Calculated properties

DFT (r2SCAN) predicts that tetragonal intermetallic Ti4NiRh (space group P4/mmm) has a partial DOS of Ti 3d states at E_F per eV and Ti atom of 0.56, a partial DOS of Ni 3d states at E_F per eV and Ni atom of 0.47 and a partial DOS of Rh 4d states at E_F per eV and Rh atom of 0.24.

DFT (r2SCAN) predicts that tetragonal intermetallic Yb2IrIn8 (space group P4/mmm) has a partial DOS of Yb 5d states at E_F per eV and Yb atom of 0.40, a partial DOS of Yb 4f states at E_F per eV and Yb atom of 0.47, a partial DOS of Ir 5d states at E_F per eV and Ir atom of 0.29, a partial DOS of In 5s states at E_F per eV and In atom of 0.040 and a partial DOS of In 5p states at E_F per eV and In atom of 0.21.

DFT (r2SCAN) predicts that monoclinic intermetallic Cu2Zn8Ga (space group C2/m) has a partial DOS of Cu 3d states at E_F per eV and Cu atom of 0.043, a partial DOS of Zn 3d states at E_F per eV and Zn atom of 0.005, a partial DOS of Ga 4s states at E_F per eV and Ga atom of 0.044 and a partial DOS of Ga 4p states at E_F per eV and Ga atom of 0.28.

DFT (r2SCAN) gives rhombohedral scandium zinc silicide (Sc2Zn16Si) (space group R3m) a partial DOS of Sc 3d states at E_F per eV and Sc atom of 0.76, a partial DOS of Zn 3d states at E_F per eV and Zn atom of 0.006 and a partial DOS of Si 3p states at E_F per eV and Si atom of 0.16.

DFT (r2SCAN) gives tetragonal gallium osmium oxide (GaOsO4) (space group I4_1md) a partial DOS of Ga 4s states at E_F per eV and Ga atom of 0.006, a partial DOS of Ga 4p states at E_F per eV and Ga atom of 0.00, a partial DOS of Os 5d states at E_F per eV and Os atom of 0.11 and a partial DOS of O 2p states at E_F per eV and O atom of 0.018.

DFT (r2SCAN) gives monoclinic intermetallic Au4In (space group C2/m) a partial DOS of Au 5d states at E_F per eV and Au atom of 0.080, a partial DOS of In 5s states at E_F per eV and In atom of 0.18 and a partial DOS of In 5p states at E_F per eV and In atom of 0.34.

r²SCAN+rVV10 predicts that rhombohedral thallium cerium indium selenide (Tl4Ce3InSe8) (space group R-3m) has a partial DOS of Se 4p states at E_F per eV and Se atom of 0.007.

r²SCAN+rVV10 gives monoclinic intermetallic LaAc2ThBi4 (space group P2/m) a partial DOS of Bi 6s states at E_F per eV and Bi atom of 0.002 and a partial DOS of Bi 6p states at E_F per eV and Bi atom of 0.064.

r²SCAN+rVV10 predicts that monoclinic barium lanthanum chloride (BaLaCl4) (space group C2/c) has a partial DOS of Ba 5d states at E_F per eV and Ba atom of 0.042, a partial DOS of La 5d states at E_F per eV and La atom of 0.21, a partial DOS of La 4f states at E_F per eV and La atom of 0.21 and a partial DOS of Cl 3p states at E_F per eV and Cl atom of 0.002.

DFT (r2SCAN) gives orthorhombic intermetallic ZrPt6Cu5 (space group Cmmm) a partial DOS of Zr 4d states at E_F per eV and Zr atom of 0.28, a partial DOS of Pt 5d states at E_F per eV and Pt atom of 0.31 and a partial DOS of Cu 3d states at E_F per eV and Cu atom of 0.16.

DFT (r2SCAN) gives tetragonal barium copper arsenide (BaCu2As2) (space group I4/mmm) a partial DOS of Ba 5d states at E_F per eV and Ba atom of 0.32, a partial DOS of Cu 3d states at E_F per eV and Cu atom of 0.24, a partial DOS of As 4s states at E_F per eV and As atom of 0.021 and a partial DOS of As 4p states at E_F per eV and As atom of 0.71.

DFT (r2SCAN) gives Ca2Ag3GaSn4 (space group P-4m2) a partial DOS of Ca 3d states at E_F per eV and Ca atom of 0.17, a partial DOS of Ag 4d states at E_F per eV and Ag atom of 0.047, a partial DOS of Ga 4s states at E_F per eV and Ga atom of 0.069, a partial DOS of Ga 4p states at E_F per eV and Ga atom of 0.064, a partial DOS of Sn 5s states at E_F per eV and Sn atom of 0.046 and a partial DOS of Sn 5p states at E_F per eV and Sn atom of 0.30.

DFT (r2SCAN) gives ScHf3Co2 (space group Pmc21) a partial DOS of Sc 3d states at E_F per eV and Sc atom of 0.63, a partial DOS of Hf 5d states at E_F per eV and Hf atom of 0.70 and a partial DOS of Co 3d states at E_F per eV and Co atom of 0.49.

DFT (r2SCAN) predicts that monoclinic cerium praseodymium neodymium nitride (Ce3Pr2NdN6) (space group C2/m) has a partial DOS of Ce 5d states at E_F per eV and Ce atom of 0.16, a partial DOS of Ce 4f states at E_F per eV and Ce atom of 1.47, a partial DOS of Pr 5d states at E_F per eV and Pr atom of 0.37, a partial DOS of Nd 5d states at E_F per eV and Nd atom of 0.35 and a partial DOS of N 2p states at E_F per eV and N atom of 0.037.

DFT (r2SCAN) gives Sc4AuCBi (space group Cmcm) a partial DOS of Sc 3d states at E_F per eV and Sc atom of 0.64, a partial DOS of Au 5d states at E_F per eV and Au atom of 0.062, a partial DOS of C 2p states at E_F per eV and C atom of 0.043, a partial DOS of Bi 6s states at E_F per eV and Bi atom of 0.002 and a partial DOS of Bi 6p states at E_F per eV and Bi atom of 0.059.

DFT (r2SCAN) predicts that Ru4Ir3 (space group P63/m) has a partial DOS of Ru 4d states at E_F per eV and Ru atom of 0.76 and a partial DOS of Ir 5d states at E_F per eV and Ir atom of 0.66.

DFT (r2SCAN) gives hexagonal NiPo (space group P6_3/mmc) a partial DOS of Ni 3d states at E_F per eV and Ni atom of 0.61 and a partial DOS of Po 6p states at E_F per eV and Po atom of 0.47.

DFT (r2SCAN) predicts that monoclinic ruthenium germanide (RuGe2) (space group C2/m) has a partial DOS of Ru 4d states at E_F per eV and Ru atom of 0.28, a partial DOS of Ge 4s states at E_F per eV and Ge atom of 0.017 and a partial DOS of Ge 4p states at E_F per eV and Ge atom of 0.078.

DFT (r2SCAN) gives Yb2C3 (space group I-43d) a partial DOS of Yb 5d states at E_F per eV and Yb atom of 0.41, a partial DOS of Yb 4f states at E_F per eV and Yb atom of 0.54 and a partial DOS of C 2p states at E_F per eV and C atom of 0.20.

DFT (r2SCAN) predicts that tetragonal manganese iron nitride (Mn3FeN4) (space group I-42m) has a partial DOS of Mn 3d states at E_F per eV and Mn atom of 0.24, a partial DOS of Fe 3d states at E_F per eV and Fe atom of 0.22 and a partial DOS of N 2p states at E_F per eV and N atom of 0.14.

r²SCAN+U+rVV10 gives monoclinic thallium silver manganese bromide (Tl2AgMnBr6) (space group C2/m) a partial DOS of Tl 6s states at E_F per eV and Tl atom of 0.003, a partial DOS of Tl 6p states at E_F per eV and Tl atom of 0.003, a partial DOS of Ag 4d states at E_F per eV and Ag atom of 0.22, a partial DOS of Mn 3d states at E_F per eV and Mn atom of 0.16 and a partial DOS of Br 4p states at E_F per eV and Br atom of 0.15.

DFT (r2SCAN) predicts that Ta2Fe (space group P-3m1) has a partial DOS of Ta 5d states at E_F per eV and Ta atom of 0.65 and a partial DOS of Fe 3d states at E_F per eV and Fe atom of 0.91.

r²SCAN+rVV10 predicts that orthorhombic barium europium magnesium arsenide (BaEuMgAs2) (space group Cmc2_1) has a partial DOS of Ba 5d states at E_F per eV and Ba atom of 0.018, a partial DOS of Eu 5d states at E_F per eV and Eu atom of 0.016, a partial DOS of Eu 4f states at E_F per eV and Eu atom of 0.50, a partial DOS of As 4s states at E_F per eV and As atom of 0.00 and a partial DOS of As 4p states at E_F per eV and As atom of 0.012.

DFT (r2SCAN) gives tetragonal ScTiCu4ZnAl (space group P4/mmm) a partial DOS of Sc 3d states at E_F per eV and Sc atom of 0.81, a partial DOS of Ti 3d states at E_F per eV and Ti atom of 1.13, a partial DOS of Cu 3d states at E_F per eV and Cu atom of 0.11, a partial DOS of Zn 3d states at E_F per eV and Zn atom of 0.008 and a partial DOS of Al 3p states at E_F per eV and Al atom of 0.24.

DFT (r2SCAN) gives orthorhombic V3AsN (space group Cmcm) a partial DOS of V 3d states at E_F per eV and V atom of 0.91, a partial DOS of As 4s states at E_F per eV and As atom of 0.008, a partial DOS of As 4p states at E_F per eV and As atom of 0.098 and a partial DOS of N 2p states at E_F per eV and N atom of 0.061.

DFT (r2SCAN) predicts that orthorhombic intermetallic Y6Fe2Pd (space group Immm) has a partial DOS of Y 4d states at E_F per eV and Y atom of 0.81, a partial DOS of Fe 3d states at E_F per eV and Fe atom of 0.55 and a partial DOS of Pd 4d states at E_F per eV and Pd atom of 0.15.

DFT (r2SCAN) predicts that tetragonal hafnium iron boride (HfFe4B4) (space group P4_2/nmc) has a partial DOS of Hf 5d states at E_F per eV and Hf atom of 0.14, a partial DOS of Fe 3d states at E_F per eV and Fe atom of 0.54 and a partial DOS of B 2p states at E_F per eV and B atom of 0.059.

DFT (r2SCAN) gives tetragonal intermetallic CrMnRh2 (space group P4/mmm) a partial DOS of Cr 3d states at E_F per eV and Cr atom of 0.83, a partial DOS of Mn 3d states at E_F per eV and Mn atom of 0.74 and a partial DOS of Rh 4d states at E_F per eV and Rh atom of 0.97.

DFT (r2SCAN) gives cubic Ba2SnSbO6 (space group Fm-3m) a partial DOS of Ba 5d states at E_F per eV and Ba atom of 0.003, a partial DOS of Sn 5s states at E_F per eV and Sn atom of 0.091, a partial DOS of Sn 5p states at E_F per eV and Sn atom of 0.063, a partial DOS of Sb 5s states at E_F per eV and Sb atom of 0.24, a partial DOS of Sb 5p states at E_F per eV and Sb atom of 0.021 and a partial DOS of O 2p states at E_F per eV and O atom of 0.050.

DFT (r2SCAN) gives LaRu4P4 (space group P4/mmm) a partial DOS of La 5d states at E_F per eV and La atom of 0.62, a partial DOS of La 4f states at E_F per eV and La atom of 0.12, a partial DOS of Ru 4d states at E_F per eV and Ru atom of 0.46 and a partial DOS of P 3p states at E_F per eV and P atom of 0.17.

DFT (r2SCAN) gives CaNiH3 (space group Pm-3m) a partial DOS of Ca 3d states at E_F per eV and Ca atom of 0.17, a partial DOS of Ni 3d states at E_F per eV and Ni atom of 0.45 and a partial DOS of H 1s states at E_F per eV and H atom of 0.043.

DFT (r2SCAN) predicts that rhombohedral intermetallic Y3Rh8Sn (space group R3m) has a partial DOS of Y 4d states at E_F per eV and Y atom of 0.34, a partial DOS of Rh 4d states at E_F per eV and Rh atom of 0.80, a partial DOS of Sn 5s states at E_F per eV and Sn atom of 0.15 and a partial DOS of Sn 5p states at E_F per eV and Sn atom of 0.24.